Calculated properties

formula & space group & functional & result \\
\hline
La2PtZn & P21/m & DFT (r2SCAN) & N_5d(E$_F$) of La in states/(eV·La atom) 0.89; N_4f(E$_F$) of La in states/(eV·La atom) 0.098; N_5d(E$_F$) of Pt in states/(eV·Pt atom) 0.11; N_3d(E$_F$) of Zn in states/(eV·Zn atom) 0.008 \\
Ti8GaSi2 & C2/m & DFT (r2SCAN) & N_3d(E$_F$) of Ti in states/(eV·Ti atom) 0.73; N_4s(E$_F$) of Ga in states/(eV·Ga atom) 0.007; N_4p(E$_F$) of Ga in states/(eV·Ga atom) 0.12; N_3p(E$_F$) of Si in states/(eV·Si atom) 0.094 \\
SrTi$_2$As$_2$O & P4/mmm, No. 123 & DFT (r2SCAN) & N_4d(E$_F$) of Sr in states/(eV·Sr atom) 0.064; N_3d(E$_F$) of Ti in states/(eV·Ti atom) 0.48; N_4s(E$_F$) of As in states/(eV·As atom) 0.009; N_4p(E$_F$) of As in states/(eV·As atom) 0.17; N_2p(E$_F$) of O in states/(eV·O atom) 0.024 \\
shandite-type Ni$_3$Tl$_2$S$_2$ & - & DFT (r2SCAN) & N_3d(E$_F$) of Ni in states/(eV·Ni atom) 0.79; N_6s(E$_F$) of Tl in states/(eV·Tl atom) 0.20; N_6p(E$_F$) of Tl in states/(eV·Tl atom) 0.15; N_3p(E$_F$) of S in states/(eV·S atom) 0.30 \\
BaAl$_2$GeSi & P3m1, No. 156 & DFT (r2SCAN) & N_5d(E$_F$) of Ba in states/(eV·Ba atom) 0.11; N_3p(E$_F$) of Al in states/(eV·Al atom) 0.034; N_4s(E$_F$) of Ge in states/(eV·Ge atom) 0.008; N_4p(E$_F$) of Ge in states/(eV·Ge atom) 0.11; N_3p(E$_F$) of Si in states/(eV·Si atom) 0.092 \\
SrY$_5$ & Amm2, No. 38 & DFT (r2SCAN) & N_4d(E$_F$) of Sr in states/(eV·Sr atom) 0.68; N_4d(E$_F$) of Y in states/(eV·Y atom) 0.82 \\
YNiRu$_2$Ga$_4$ & R$\bar{3}$m, No. 166 & DFT (r2SCAN) & N_4d(E$_F$) of Y in states/(eV·Y atom) 0.80; N_3d(E$_F$) of Ni in states/(eV·Ni atom) 0.47; N_4d(E$_F$) of Ru in states/(eV·Ru atom) 0.89; N_4s(E$_F$) of Ga in states/(eV·Ga atom) 0.037; N_4p(E$_F$) of Ga in states/(eV·Ga atom) 0.25 \\
Hf$_4$ZnAl & C2/m, No. 12 & DFT (r2SCAN) & N_5d(E$_F$) of Hf in states/(eV·Hf atom) 0.62; N_3d(E$_F$) of Zn in states/(eV·Zn atom) 0.012; N_3p(E$_F$) of Al in states/(eV·Al atom) 0.26 \\
ErMgAg & P$\bar{6}$2m, No. 189 & DFT (r2SCAN) & N_5d(E$_F$) of Er in states/(eV·Er atom) 1.34; N_4d(E$_F$) of Ag in states/(eV·Ag atom) 0.051 \\
Y5GaSe5 & C2/m & r2SCAN+rVV10 & N_4d(E$_F$) of Y in states/(eV·Y atom) 0.13; N_4s(E$_F$) of Ga in states/(eV·Ga atom) 0.001; N_4p(E$_F$) of Ga in states/(eV·Ga atom) 0.37; N_4p(E$_F$) of Se in states/(eV·Se atom) 0.032 \\
Sr$_5$InAl$_5$ & P$\bar{6}$m2, No. 187 & DFT (r2SCAN) & N_4d(E$_F$) of Sr in states/(eV·Sr atom) 0.50; N_5s(E$_F$) of In in states/(eV·In atom) 0.011; N_5p(E$_F$) of In in states/(eV·In atom) 1.59; N_3p(E$_F$) of Al in states/(eV·Al atom) 0.35 \\
La$_3$CuAl$_3$ & C2/m, No. 12 & DFT (r2SCAN) & N_5d(E$_F$) of La in states/(eV·La atom) 0.80; N_4f(E$_F$) of La in states/(eV·La atom) 0.10; N_3d(E$_F$) of Cu in states/(eV·Cu atom) 0.11; N_3p(E$_F$) of Al in states/(eV·Al atom) 0.44 \\